PdCl2 (palladium chloride) [C2/m]
functional: optB86b-vdW
cell volume V: 138.0 Å³
number of atoms in the cell: 6
volume per atom: 23.00 Å³

Cd3 S3 Se1 Zn1 [R3m]
functional: PET-OMat-S (machine-learned potential)
cell volume V (hexagonal axes, 24 atoms): 610.2 Å³

In24RuAs7Te24 [Cm]
functional: r2SCAN+rVV10
cell volume V (Z = 2): 3755 Å³

S2 Tl1 Y1 [P6_3/mmc]
functional: r2SCAN meta-GGA
volume of the unit cell: 209.5 Å³
number of atoms in the cell: 8

Co1 Mn1 Sn1 Ti1 [F-43m]
functional: HISS
conventional cell volume (Z = 4): 213.3 Å³
volume per atom: 13.33 Å³

HfSn2 [I4/mcm]
functional: HSE06 hybrid DFT
unit cell volume: 307.4 Å³
number of formula units Z: 4

bcc Ar [Im-3m]
functional: CHGNet 0.3.0+D3(BJ) (machine-learned potential)
volume of the unit cell: 75.34 Å³
number of atoms in the cell: 2

S1 Se2 Sn3 [P-3m1]
functional: DFT-LDA
cell volume V (6 atoms): 134.6 Å³

Hf2 S3 Te1 [P3m1]
functional: HSE06+D3(BJ)
volume of the unit cell: 137.4 Å³
number of atoms in the cell: 6

Cu1 Pd1 Sr2 [P2_1/m]
functional: r2SCAN meta-GGA
unit cell volume (8 atoms): 221.9 Å³

Ag3 P4 S12 Tl5 [C2/c]
functional: r2SCAN+rVV10
conventional cell volume: 2294 Å³
number of formula units Z: 4

As4 Au4 Sr1 [I4/m]
functional: DFT (PBEsol)
volume of the unit cell (Z = 2): 406.2 Å³

Al1 Ca6 Zn1 [I4/mmm]
functional: r2SCAN meta-GGA
conventional cell volume: 541.8 Å³
number of atoms in the cell: 16
volume per atom: 33.86 Å³

Ag1 Rh1 Te4 [P2/m]
functional: r2SCAN meta-GGA
cell volume (Z = 1): 162.7 Å³

Ge2 Mo1 Si2 Zr3 [Pmm2]
functional: HSE06 hybrid DFT
unit cell volume (Z = 1): 141.6 Å³
volume per atom: 17.70 Å³

Ir3 La1 [R-3m]
functional: DFT (PBEsol)
cell volume (hexagonal axes): 652.5 Å³
number of formula units Z: 9
volume per atom: 18.12 Å³